Computed values

compound  symmetry  theory  magnetic moment per atom [μB/atom]
KCoCl4  F222  r²SCAN+U  0.00
orthorhombic Fe2BTe4O12  I212121  r²SCAN+U  0.00
Rb2NaTlF6  Fm-3m  DFT-HSE06  0.00
monoclinic UTeO6  P21/c  HSE06+D3  0.00
orthorhombic zinc tetrafluoroberyllate (ZnBeF4)  Cmcm  DFT-r2SCAN  0.00
AlBS4  C2/m  DFT-r2SCAN  0.00
monoclinic WNbKO6  Cm  DFT-r2SCAN  0.00
Y7Fe14Co8C  Fm-3m  DFT-r2SCAN  1.62
trigonal SnY2LaPo2  P-3m1  r²SCAN+rVV10  0.00
orthorhombic Fe2TiScSi2  Pmn21  DFT-PBE  0.00
orthorhombic Mn2PbSrO6  Imma  r²SCAN+U  0.57
cubic RhMgTe  F-43m  DFT-r2SCAN  0.00
orthorhombic Au2BaPo2  Imm2  r²SCAN+rVV10  0.00
monoclinic KB2PO6  P21  DFT-r2SCAN  0.00
tetragonal Mg4BaSi3  P4/mmm  DFT-PBE  0.00
orthorhombic Mn2CuSe3  Cmc21  r²SCAN+rVV10  1.50